Task: estimate the r2SCAN+U result for Li₄Ni₃Fe₄O₁₁ (Cm, monoclinic).
Answer: density 4.99 g/cm³ and energy above competing phases 23 meV/atom